At the AMSET without the carriers' screening of phonons (r2SCAN's bands fitted to HSE06's, with spin-orbit coupling) level, Ga1 K1 Sb4 [Pnma, orthorhombic] shows a ratio of POP to total scattering rate for holes in the pristine crystal at T = 600 K of 87 %, a ratio of the maximum p-type power factor along the best axis to the worst-axis power factor at the same carrier concentration (AMSET, 600 K) of 69.6, a peak thermoelectric power factor (PF) for holes along the most favorable axis calculated with AMSET at 600 K of 26.6 μW/(cm K²), a p-type conductivity at p = 10¹⁹ cm⁻³ and 600 K (AMSET) of 89 S/cm and a μp from AMSET at 600 K and 10¹⁹ holes/cm³ of 56 cm² V⁻¹ s⁻¹.
According to AMSET without the carriers' screening of phonons (r2SCAN's bands fitted to HSE06's, with spin-orbit coupling), Ca1 Pb4 Se5 [P4/nmm, tetragonal] has a ratio of POP to total scattering rate for holes in the pristine crystal at T = 600 K of 98 %, a ratio of the maximum p-type power factor along the best axis to the worst-axis power factor at the same carrier concentration (AMSET, 600 K) of 505.8, a peak thermoelectric power factor (PF) for holes along the most favorable axis calculated with AMSET at 600 K of 14.1 μW/(cm K²), a p-type conductivity at p = 10¹⁹ cm⁻³ and 600 K (AMSET) of 100 S/cm and a μp from AMSET at 600 K and 10¹⁹ holes/cm³ of 63 cm² V⁻¹ s⁻¹.